First-principles data

| Compound | Symmetry | Method | Result |
|---|---|---|---|
| Ti3C2F | P-4m2 | DFT (PBE) | cell volume 70.16 Å³; number of atoms in the cell 6 |
| Cd2Mg3S3Se2 | R3m, no. 160 | DFT-LDA | cell volume (hexagonal axes, 30 atoms) 735.6 Å³ |